Computed values

Within DFT-LDA, MgZnS2 in R3m is found to have a calculated lowest direct band-gap energy E_dir of 2.408 eV.